Al2(HPO3)3·4H2O (P2_1) | DFT (r2SCAN) | elastic constant (C44) 33.2 GPa | elastic constant (C55) 17.8 GPa | elastic constant (C66) 33.5 GPa | elastic constant (C15) -4.1 GPa | elastic constant (C25) 1.5 GPa | elastic constant (C35) 3.2 GPa
CaCdCs2P2 (P-4m2) | r2SCAN+rVV10 | distance to the next valence band 0.00 eV
BaO24P6Ti4 (R-3), substitutional Sb impurity at the Ti site (Sb_Ti) | r2SCAN, against HSE06's band edges | defect's donor level, below the conduction-band bottom 1.11 eV | defect's acceptor level, above the valence-band top 3.54 eV | defect's deepest level, from the nearer band edge 1.11 eV | peak of the defect's emission 2.67 eV | defect's classical barrier to capture 1.96 eV
CaLaTi2O6 (P2) | r2SCAN+U | electron density of states mass 2.5 m_e | effective density of conduction states at 300 K 9.7e+19 per cm³ | distance to the next conduction band of its spin 0.00 eV | hole mass 2.3 m_e | hole density of states mass 4.3 m_e | effective density of valence states at 300 K 2.2e+20 per cm³